Computed values

La₈P₃NTe₄ (R3̄m) by r²SCAN+rVV10 => volume of the conventional unit cell (hexagonal axes, Z = 3) 1401 Å³, volume per atom 29.19 Å³
Ga₃BN₃P (P3m1) by PET-OMAD-S (machine-learned potential) => volume of the conventional unit cell 92.31 Å³, number of formula units Z 1
ScPtAg (P2₁/m) by PET-MAD-S 1.6 (machine-learned potential) (remark: doubtful: it relaxed to a cell whose proportions differ from the given one's by over 8%) => volume of the conventional unit cell 106.1 Å³, number of formula units Z 2, volume per atom 17.69 Å³
ZnGaS₂Cl (P2/m) by GGA-PBE => volume of the conventional unit cell (Z = 1) 106.2 Å³
Li₂InGaSi₂Te₂Se₆ (P1) by r²SCAN+rVV10 => volume of the conventional unit cell 367.6 Å³, number of formula units Z 1
CaY₂Mg₅ (Cmmm) by r²SCAN => volume of the conventional unit cell 434.9 Å³, number of formula units Z 2, volume per atom 27.18 Å³
MnS2 (R-3m) by r²SCAN => volume of the conventional unit cell (hexagonal axes, 9 atoms) 192.4 Å³
HfZrN2 (P-3m1) by SevenNet-0 (machine-learned potential) => volume of the conventional unit cell (8 atoms) 95.92 Å³
Ag (Fm-3m) by PBE+D3(BJ) => volume of the conventional unit cell (4 atoms) 67.46 Å³
CdMg₂Bi₂ (P3̄m1) by r²SCAN+D3(BJ) => volume of the conventional unit cell (5 atoms) 141.3 Å³
HfSnO₄ (P2₁/c) by r²SCAN => volume of the conventional unit cell 148.2 Å³, number of atoms in the cell 12
Ti₃Cu₂Al (Pmmn) by r²SCAN => volume of the conventional unit cell 178.7 Å³, number of atoms in the cell 12, volume per atom 14.89 Å³
Ta₅VCr₂ (I4/mmm) by GGA-PBEsol => volume of the conventional unit cell (16 atoms) 247.6 Å³, volume per atom 15.48 Å³
WRe3AlB4 (Imm2) by r²SCAN => volume of the conventional unit cell 187.4 Å³, number of formula units Z 2
antifluorite Li2Te (Fm-3m) by r²SCAN => volume of the conventional unit cell 278.3 Å³, number of formula units Z 4
fluorite cadmium fluoride (Fm3̄m) by SCAN => volume of the conventional unit cell 156.5 Å³, number of formula units Z 4
Ti4C3Bi (R-3m) by r²SCAN => volume of the conventional unit cell (hexagonal axes, 24 atoms) 314.6 Å³
MnAg₁₀ (C2/m) by GGA-PBEsol => volume of the conventional unit cell (22 atoms) 361.8 Å³, volume per atom 16.45 Å³
Ru₂BeSi (Fm3̄m) by r²SCAN => volume of the conventional unit cell (16 atoms) 184.0 Å³
NaLaZr₂O₆ (I4̄2m) by GGA-PBEsol => volume of the conventional unit cell (20 atoms) 267.8 Å³
LaIr₄B₄ (P4₂/n) by r²SCAN => volume of the conventional unit cell (Z = 2) 235.8 Å³
Ni₈N (Fm3̄m) by GGA-PBEsol => volume of the conventional unit cell 360.4 Å³, number of atoms in the cell 36
V₄ReMo₃ (Fmmm) by SevenNet-0 (machine-learned potential) (remark: doubtful: it relaxed to a cell whose proportions differ from the given one's by over 8%) => volume of the conventional unit cell (Z = 4) 468.6 Å³
Ru2Co2CuAl5 (P4/mmm) by MACE-MPA-0 (machine-learned potential) => volume of the conventional unit cell 127.8 Å³, number of atoms in the cell 10